Q: What does DFT-LDA give for Ra3SrS4 (space group Cmmm)?
A: The volume of the conventional unit cell (16 atoms) is 510.7 Å³.

Task: estimate the HSE result for SnMg$_{3}$Si$_{2}$O$_{8}$ (space group C2/m).
Answer: volume of the conventional unit cell 338.3 Å³ and number of atoms in the cell 28

Q: What does r²SCAN give for Ca2FeH6 (space group Fm-3m)?
A: The volume of the conventional unit cell (Z = 4) is 340.2 Å³ and the volume per atom is 9.450 Å³.

Task: estimate the GGA-PBEsol result for PbGe$_{3}$Te$_{4}$ (space group R3m).
Answer: volume of the conventional unit cell (hexagonal axes, 24 atoms) 688.8 Å³ and volume per atom 28.70 Å³

Q: What does HSE12s give for the Li-Mg-Zn compound Li$_{2}$MgZn (space group Fm$\bar{3}$m)?
A: The volume of the conventional unit cell (16 atoms) is 277.2 Å³.

Q: What does DFT-LDA give for the strontium tin antimonide SrSn$_{2}$Sb$_{2}$ (space group R$\bar{3}$m)?
A: The volume of the conventional unit cell (hexagonal axes, Z = 3) is 461.6 Å³.

Task: estimate the r²SCAN result for the gallium cadmium indium oxide GaCdInO$_{4}$ (space group R3m).
Answer: volume of the conventional unit cell (hexagonal axes) 267.3 Å³ and number of atoms in the cell 21

Q: What does SevenNet-l3i5 (machine-learned potential) give for the Cr-Rh-Ni-Al compound CrRh$_{4}$NiAl$_{2}$ (space group P4/mmm)?
A: The volume of the conventional unit cell (Z = 1) is 107.4 Å³ and the volume per atom is 13.42 Å³.

Task: estimate the PET-OMat-S+D3(BJ) (machine-learned potential) result for β-quartz germanium oxide.
Answer: volume of the conventional unit cell 149.0 Å³, number of formula units Z 3 and volume per atom 16.55 Å³

Task: estimate the r²SCAN result for Sc$_{6}$B$_{8}$NF (space group R3m).
Answer: volume of the conventional unit cell (hexagonal axes, 48 atoms) 508.8 Å³

Q: What does PBEsol+D3(BJ) give for O (space group P42/mnm) (remark: doubtful: it relaxed to a cell whose proportions differ from the given one's by over 8%)?
A: The volume of the conventional unit cell is 78.73 Å³ and the number of atoms in the cell is 4.

Q: What does HISS give for the Pt-Au compound Pt$_{4}$Au (space group I4/m) (remark: doubtful: it relaxed to a cell whose proportions differ from the given one's by over 8%)?
A: The volume of the conventional unit cell is 155.4 Å³ and the number of atoms in the cell is 10.

Task: estimate the MACE-MPA-0 (machine-learned potential) result for the vanadium molybdenum silicide V$_{3}$Mo$_{3}$Si$_{2}$ (space group R32).
Answer: volume of the conventional unit cell (hexagonal axes, Z = 3) 333.6 Å³

Task: estimate the PBEsol+U result for the Eu-Ni compound EuNi$_{3}$ (space group R$\bar{3}$m).
Answer: volume of the conventional unit cell (hexagonal axes, Z = 3) 204.3 Å³

Q: What does HSE12s give for the Co-Li-Sn compound Co$_{2}$LiSn (space group Fm$\bar{3}$m) (remark: doubtful: a missing or small moment may come from starting with too little spin, or none)?
A: The volume of the conventional unit cell (16 atoms) is 199.0 Å³ and the volume per atom is 12.44 Å³.

Task: estimate the r²SCAN result for the Pt-Al compound Pt$_{7}$Al (space group P4/mbm).
Answer: volume of the conventional unit cell (32 atoms) 481.3 Å³ and volume per atom 15.04 Å³